Calculated properties

DFT (PBE) run on Cu2 Ge2 La1 (#139) finished: volume of the unit cell (Z = 2) = 185.3 Å³, volume per atom = 18.53 Å³
DFT (PBEsol) run on Ru3Sb (Pmmn) finished: cell volume = 118.5 Å³, number of atoms in the cell = 8, volume per atom = 14.81 Å³
DFT (r2SCAN) run on Al3 Ba4 N2 O18 Si1 Sr3 Y5 (#6) finished: volume of the conventional unit cell = 1002 Å³, number of atoms in the cell = 72
DFT (PBE) run on Cl1 H2 Li2 N1 (#6) finished: cell volume V = 63.46 Å³, number of atoms in the cell = 6, volume per atom = 10.58 Å³
SCAN run on In2GaP2Sb (Imm2) finished: conventional cell volume = 316.4 Å³, number of atoms in the cell = 12, volume per atom = 26.37 Å³
PET-MAD-S 1.6 (machine-learned potential) run on Mo2 Si2 Ti1 Zr1 (#99) finished: unit cell volume (6 atoms) = 97.98 Å³
r2SCAN+rVV10 run on Cl2 F3 H1 O1 Sn2 (#1) finished: unit cell volume (9 atoms) = 154.3 Å³
MACE-MPA-0 (machine-learned potential) run on Al1 Mo6 Pt1 (#200) finished: volume of the conventional unit cell (8 atoms) = 125.3 Å³
SG4 run on Al1 Ga3 Sc4 (#8) finished: conventional cell volume = 307.7 Å³, number of atoms in the cell = 16
DFT (r2SCAN) run on Au5Cu (Cmmm) finished: cell volume V = 199.4 Å³, number of atoms in the cell = 12
DFT (r2SCAN) run on LaTiTaO6 (P312) finished: cell volume = 121.8 Å³, number of atoms in the cell = 9
DFT (r2SCAN) run on BaCa4Co2N4 (P4/ncc) finished: volume of the unit cell (Z = 4) = 837.3 Å³